Ni2Sb3 (R-3c, no. 167) was studied in r2SCAN, where its cell volume V (hexagonal axes) equals 591.0 Å³, its number of formula units Z equals 6 and its volume per atom equals 19.70 Å³.

Within PBEsol, Hg3ZnSe2Te2 (R3m) is found to have a cell volume V (hexagonal axes) of 719.4 Å³, a number of formula units Z of 3 and a volume per atom of 29.98 Å³.

Ti2AlC (R3m, no. 160) was studied in SevenNet-l3i5 (machine-learned potential), where its cell volume V (hexagonal axes, 12 atoms) equals 168.2 Å³ and its volume per atom equals 14.01 Å³.

Ni4GeSi3 (R3) was studied in SevenNet-0 (machine-learned potential), where its cell volume V (hexagonal axes) equals 283.4 Å³, its number of atoms in the cell equals 24 and its volume per atom equals 11.81 Å³.